Calculated properties

PdBaTeO6 in #149 by DFT-r2SCAN → elastic constant C11 194 GPa, elastic constant C12 97.2 GPa, elastic constant C13 58.8 GPa, elastic constant C33 123 GPa, elastic constant C44 36.6 GPa, elastic constant C15 -14.3 GPa
alpha-AgVO3 in C2/c by DFT-r2SCAN → elastic constant C44 8.0 GPa, elastic constant C55 11.8 GPa, elastic constant C66 11.7 GPa, elastic constant C15 4.9 GPa, elastic constant C25 4.2 GPa, elastic constant C35 10.2 GPa
Ca5Sb2 in C2/c by r²SCAN+rVV10 → elastic constant C11 52.6 GPa, elastic constant C12 16.7 GPa, elastic constant C13 24.5 GPa, elastic constant C22 34.7 GPa, elastic constant C23 25.0 GPa, elastic constant C33 68.6 GPa
Fe3Pb8F24 in #2 by r²SCAN+U → elastic constant C45 -0.8 GPa, elastic constant C46 -1.4 GPa, elastic constant C56 1.1 GPa
La4CO3 in #65 by DFT-r2SCAN → elastic constant C11 198 GPa, elastic constant C12 67.3 GPa, elastic constant C13 92.8 GPa, elastic constant C22 238 GPa, elastic constant C23 70.6 GPa, elastic constant C33 211 GPa
Bi2RhBa in #63 by r²SCAN+rVV10 → elastic constant C44 22.7 GPa, elastic constant C55 24.0 GPa, elastic constant C66 21.7 GPa
AuPt6Cr in #123 by DFT-r2SCAN → elastic constant C11 306 GPa, elastic constant C12 208 GPa, elastic constant C13 199 GPa, elastic constant C33 302 GPa, elastic constant C44 73.1 GPa, elastic constant C66 86.7 GPa
Ga2InAu2 in #194 by DFT-r2SCAN → elastic constant C11 109 GPa, elastic constant C12 82.6 GPa, elastic constant C13 69.4 GPa, elastic constant C33 163 GPa, elastic constant C44 31.3 GPa
Zn11MnY in #12 by DFT-r2SCAN → elastic constant C44 83.4 GPa, elastic constant C55 61.9 GPa, elastic constant C66 56.7 GPa, elastic constant C15 -0.6 GPa, elastic constant C25 -3.2 GPa, elastic constant C35 4.0 GPa
SnRhHo in #189 by DFT-r2SCAN → elastic constant C11 189 GPa, elastic constant C12 85.3 GPa, elastic constant C13 98.0 GPa, elastic constant C33 142 GPa, elastic constant C44 57.1 GPa
MnP2S8 in #2 by r²SCAN+rVV10 → elastic constant C45 -4.4 GPa, elastic constant C46 -1.0 GPa, elastic constant C56 6.1 GPa
Cu2IrZr3 in #65 by DFT-r2SCAN → elastic constant C11 208 GPa, elastic constant C12 97.1 GPa, elastic constant C13 135 GPa, elastic constant C22 176 GPa, elastic constant C23 126 GPa, elastic constant C33 192 GPa
In6Pt4Ba in #187 by DFT-r2SCAN → elastic constant C11 156 GPa, elastic constant C12 77.9 GPa, elastic constant C13 83.4 GPa, elastic constant C33 154 GPa, elastic constant C44 43.7 GPa
Ca2SrS3 in #71 by DFT-r2SCAN → elastic constant C44 32.1 GPa, elastic constant C55 53.0 GPa, elastic constant C66 32.4 GPa
ScMo2O6 in P21 by r²SCAN+U → elastic constant C46 -39.3 GPa
Ag3Mg2RuO6 in C2/m by DFT-r2SCAN (remark: elastically unstable) → elastic constant C44 -59.0 GPa, elastic constant C55 8.1 GPa, elastic constant C66 67.5 GPa, elastic constant C15 -5.0 GPa, elastic constant C25 -0.1 GPa, elastic constant C35 -13.5 GPa
spinel CdDy2S4 by r²SCAN+rVV10 → elastic constant C11 92.5 GPa, elastic constant C12 61.2 GPa, elastic constant C44 30.8 GPa
PtCuO3 in #65 by DFT-r2SCAN (remark: elastically unstable) → elastic constant C44 -18.8 GPa, elastic constant C55 49.7 GPa, elastic constant C66 94.1 GPa
Cu4GaAl in C2/m by DFT-r2SCAN → elastic constant C44 98.8 GPa, elastic constant C55 59.8 GPa, elastic constant C66 99.8 GPa, elastic constant C15 5.2 GPa, elastic constant C25 -2.5 GPa, elastic constant C35 1.9 GPa
AlIr2La2 in #15 by DFT-r2SCAN → elastic constant C46 2.5 GPa
NiMn5 in #38 by DFT-r2SCAN → elastic constant C44 51.2 GPa, elastic constant C55 43.5 GPa, elastic constant C66 52.5 GPa
ScRh6Ge4 in P-6m2 by DFT-r2SCAN → elastic constant C11 299 GPa, elastic constant C12 146 GPa, elastic constant C13 164 GPa, elastic constant C33 265 GPa, elastic constant C44 88.6 GPa
Rh2AlSi in Cmcm by DFT-r2SCAN → elastic constant C11 331 GPa, elastic constant C12 94.3 GPa, elastic constant C13 135 GPa, elastic constant C22 341 GPa, elastic constant C23 180 GPa, elastic constant C33 410 GPa
C12H6N18ORb2 in #15 by r²SCAN+rVV10 → elastic constant C46 -2.4 GPa
Mn8NbSc3 in #1 by DFT-r2SCAN → elastic constant C44 57.5 GPa, elastic constant C55 61.4 GPa, elastic constant C66 64.1 GPa, elastic constant C14 1.1 GPa, elastic constant C15 -0.5 GPa, elastic constant C16 1.6 GPa
LaSc5Sb6 in C2/m by r²SCAN+rVV10 → elastic constant C44 53.2 GPa, elastic constant C55 53.2 GPa, elastic constant C66 38.5 GPa, elastic constant C15 -20.2 GPa, elastic constant C25 19.9 GPa, elastic constant C35 -0.4 GPa
V5TlS8 in #8 by DFT-r2SCAN → elastic constant C44 44.6 GPa, elastic constant C55 35.1 GPa, elastic constant C66 43.5 GPa, elastic constant C15 1.3 GPa, elastic constant C25 7.0 GPa, elastic constant C35 13.0 GPa
AlZnNi3Ca in #10 by DFT-r2SCAN → elastic constant C46 -4.6 GPa
NbVTe4 in P2/m by r²SCAN+rVV10 → elastic constant C11 84.6 GPa, elastic constant C12 18.5 GPa, elastic constant C13 12.5 GPa, elastic constant C22 91.9 GPa, elastic constant C23 12.7 GPa, elastic constant C33 40.1 GPa
InPdTe4 in #12 by r²SCAN+rVV10 → elastic constant C11 96.9 GPa, elastic constant C12 29.0 GPa, elastic constant C13 49.1 GPa, elastic constant C22 102 GPa, elastic constant C23 41.7 GPa, elastic constant C33 62.4 GPa
C26H18N4 in #2 by r²SCAN+rVV10 → elastic constant C24 -2.1 GPa, elastic constant C25 0.1 GPa, elastic constant C26 -6.4 GPa, elastic constant C34 3.5 GPa, elastic constant C35 1.4 GPa, elastic constant C36 0.4 GPa
SnAg2Sr3 in #65 by DFT-r2SCAN → elastic constant C11 64.0 GPa, elastic constant C12 13.6 GPa, elastic constant C13 22.9 GPa, elastic constant C22 59.4 GPa, elastic constant C23 22.3 GPa, elastic constant C33 52.9 GPa